At the r2SCAN meta-GGA level, sodium tantalum oxide (Pnma, orthorhombic) shows a unit-cell volume of 256.2 Å³ and a number of atoms in the cell of 20.

According to r2SCAN meta-GGA, NbSbO5 (P4/nmm, tetragonal) has a unit-cell volume (Z = 2) of 198.6 Å³.

According to HSEsol, PdNi5 (Cmmm, orthorhombic) (remark: doubtful: the cell isn't fully relaxed) has a unit-cell volume (Z = 2) of 139.6 Å³ and a volume per atom of 11.63 Å³.

At the DFT (PBEsol) level, MnTlAl2 (I4/mmm, tetragonal) (remark: not the ground state) shows a unit-cell volume (Z = 2) of 131.4 Å³ and a volume per atom of 16.42 Å³.